{"formula": "rhombohedral Al5P3Sb2", "sg": "#160", "xc": "optB88-vdW", "conventional cell volume (hexagonal axes) [Å³]": 731.2, "number of formula units Z": 3}